Computed values

- orthorhombic Ba2SiO4 (Pnma), (100) surface, ending in Ba over 3 O, Si and BaO, from the bulk band edges: r²SCAN conduction band minimum below the vacuum level -0.09 eV
- Cd1 Mg1 Te2(1 1 0) slab (Pmc21), terminated by Cd1 Mg1 Te2 over Cd1 Mg1 Te2, from the bulk band edges: HSE conduction band minimum below the vacuum level 3.71 eV
- H5 Na3 Ni1(1 1 0) slab (Cmcm), terminated by H over Na, from the bulk band edges: HSE conduction band minimum below the vacuum level 2.71 eV
- ilmenite-type NiTiO3(10-14) slab, terminated by O over 2 O, from the bulk band edges: HSE conduction band minimum below the vacuum level 3.54 eV
- Dy1 O1 P1 Zn1(10-14) slab (R-3m), terminated by ZnO over P, from the bulk band edges: HSE (remark: 4f levels left out) conduction band minimum below the vacuum level 2.54 eV
- Mn1 O8 Si2 Sr3(01-11) slab (P-3m1), terminated by half a plane of Sr over O, from the bulk band edges: r2SCAN+U conduction band minimum below the vacuum level -0.84 eV
- Ag1 Nb3 O8(1 0 1) slab (Ibam), terminated by half a plane of O over 2 O, from the bulk band edges: r²SCAN conduction band minimum below the vacuum level 5.05 eV
- B6 In1 Mn1 O18 Sr6(1 -1 2) slab (P-1), terminated by O over O, 2 O, B and Sr, from the bulk band edges: HSE conduction band minimum below the vacuum level 3.28 eV
- AlSnO3 (P-31m), (10-11) surface, 10.8 Å film: mBEEF conduction band minimum below the vacuum level 5.44 eV
- Cr1 Mo2 O6 V1(11-20) slab (R3), terminated by O over O and O, from the bulk band edges: HSE conduction band minimum below the vacuum level 3.11 eV
- melilite-type Na2LiBe2F7(1 1 0) slab, terminated by half a plane of Li over 2 F, from the bulk band edges: HSE conduction band minimum below the vacuum level 0.49 eV
- Zn2SnSiAs4 (I-4), (110) surface, ending in As over ZnSi, from the bulk band edges: r²SCAN conduction band minimum below the vacuum level 4.30 eV
- As4 La5 P1(1 0 0) slab (Immm), 4.3 Å film: HSE03+SOC (remark: doubtful: this k-mesh is coarse for a metal) conduction band minimum below the vacuum level 2.36 eV
- Sn2S3, neutral S vacancy (4-fold site) in a sheet, 30-atom cell: HSE conduction band minimum below the vacuum level 4.46 eV
- wolframite-type MgMoO4 (P2/c), (110) surface, ending in 2 O over MgMo, from the bulk band edges: r²SCAN conduction band minimum below the vacuum level 5.37 eV
- P4 Pd1 Si3(1 0 1) slab (I-42m), terminated by half a plane of Pd over P, from the bulk band edges: r²SCAN conduction band minimum below the vacuum level 5.24 eV